With vdW-DF3-opt1, we obtain for the (100) face of Cu3Rh [I4/mmm] (7.3 Å thick film) a density of states within about 0.2 eV of the Fermi level of 0.853 states/eV per atom.